Simulation summary

Task: estimate the hybrid DFT (HSE06) result for Na2Nb2Se3S (space group P3m1).
Answer: computed smallest direct gap 1.247 eV and hole mass (harmonic mean over directions) 0.644 m_e

Q: What does revTPSS give for NaAgBaFeV2O8 (space group P3m1)?
A: The computed smallest direct gap is 1.212 eV.

Task: estimate the HSE06+D3(BJ) result for HfZrSnS6 (space group Cm) (biaxially strained by -1% in the (001) plane).
Answer: computed smallest direct gap 1.934 eV, energy relative to the unstrained cell 2.359 meV/atom and mean in-plane stress, positive in tension -1.794 GPa

Task: estimate the hybrid DFT (HSE06) result for Cu2InGaS4 (space group I-4).
Answer: computed smallest direct gap 1.706 eV

Task: estimate the hybrid DFT (HSE06) result for Ag2CdGeS2Te2 (space group Fmm2).
Answer: computed smallest direct gap 0.662 eV

Q: What does DD-RSH-CAM give for SrZrO3 (space group Imma)?
A: The computed smallest direct gap is 6.452 eV.

Task: estimate the DD-PBE0 result for beryllium peroxide (space group Pa-3).
Answer: computed smallest direct gap 8.022 eV

Task: estimate the hybrid DFT (HSE06) result for YGeTaO6 (space group P42nm) (keeping the ScGeTaO6 lattice).
Answer: computed smallest direct gap 4.445 eV

Q: What does HSE06+D3(BJ) give for C4H3F2N (space group Pbca) (2 GPa)?
A: The computed smallest direct gap is 4.548 eV.

Task: estimate the hybrid DFT (HSE06) result for stannite-type copper cadmium tin selenide (-3% uniaxial strain parallel to [100]).
Answer: computed smallest direct gap 0.590 eV
When unstrained Cu2CdSnSe4 (tetragonal, I-42m) is measured, the band gap is 0.96 eV.

Task: estimate the SG4 result for a (010) slab of LaY3S6 (space group P21/m) (film 7.9 angstroms in thickness).
Answer: computed smallest direct gap 1.974 eV

Task: estimate the PBE0-1/3 result for HfSnS4 (space group P3m1) (+0.75% biaxial strain in the (0001) plane).
Answer: computed smallest direct gap 3.881 eV

Task: estimate the DSH result for Co4P4SeS3 (space group R3) (+2.4% biaxial strain in the (10-10) plane, other dimensions held).
Answer: computed smallest direct gap 2.385 eV

Q: What does HSEsol give for CsNa2Bi (space group R-3m)?
A: The computed smallest direct gap is 0.414 eV and the hole mass (harmonic mean over directions) is 0.153 m_e.

Q: What does hybrid DFT (HSE06) give for CdAl4Sb4Te (space group R3m)?
A: The computed smallest direct gap is 1.819 eV and the hole mass (harmonic mean over directions) is 0.223 m_e.

Q: What does PBE0 give for Al4PAs2Sb (space group R3m) (+3% uniaxial strain parallel to [0001])?
A: The computed smallest direct gap is 1.911 eV.

Task: estimate the HISS result for Ga5AlN6 (space group Cmmm) (biaxially strained by +1% in the (001) plane).
Answer: computed smallest direct gap 3.117 eV

Q: What does hybrid DFT (HSE06) give for Al5P2AsSb2 (space group Imm2)?
A: The computed smallest direct gap is 1.527 eV.

Task: estimate the HISS result for C5H5NTe3 (space group P-1).
Answer: computed smallest direct gap 1.211 eV

Task: estimate the r2SCAN+D3(BJ) result for Ge2STe3 (space group Cm).
Answer: computed smallest direct gap 0.317 eV

Task: estimate the HSEsol result for Sr4Bi2O (space group I4/mmm) (keeping the Ca4Bi2O lattice).
Answer: computed smallest direct gap 1.179 eV

Task: estimate the revPBE0 result for CaTiPb2O6 (space group F-43m).
Answer: computed smallest direct gap 4.340 eV

Task: estimate the hybrid DFT (HSE06) result for K2Ni3Se4 (space group Fddd).
Answer: computed smallest direct gap 1.896 eV

Q: What does AM05 give for CsY2TlTe4 (space group P-6m2)?
A: The computed smallest direct gap is 1.889 eV.

Q: What does DFT (r2SCAN) give for Mg3Hf2TiIr3Al3 (space group Imm2) (-0.75% biaxial strain in the (001) plane)?
A: The computed smallest direct gap is 1.488 eV.

Q: What does r2SCANh+SOC give for RbKZn2P2 (space group P-3m1)?
A: The computed smallest direct gap is 1.668 eV.

Q: What does DSH give for caesium silver bismuth chloride double perovskite (space group Fm-3m) (biaxially strained by -1.5% in the (001) plane)?
A: The computed smallest direct gap is 4.946 eV.

Q: What does DFT (PBEsol) give for Mg3ZnO4 (space group C2/m) (biaxially strained by +1.6% in the (010) plane)?
A: The computed smallest direct gap is 3.389 eV.

Task: estimate the HSE06+D3 result for yttrium oxide bromide (space group P4/nmm).
Answer: computed smallest direct gap 5.824 eV and hole mass (harmonic mean over directions) 0.927 m_e

Q: What does HSE12 give for a (110) slab of barium chromate(VI) (space group I41/amd) (film 8.3 angstroms in thickness)?
A: The computed smallest direct gap is 4.469 eV.
Experiment gives bulk BaCrO4 (Pnma) a band gap of 2.63 eV.

Task: estimate the HSE12 result for C26H12S8 (space group P-1).
Answer: computed smallest direct gap 2.329 eV

Task: estimate the PBE0 result for CaMg5Se6 (space group C2/m) (biaxially strained by -1% in the (100) plane).
Answer: computed smallest direct gap 4.091 eV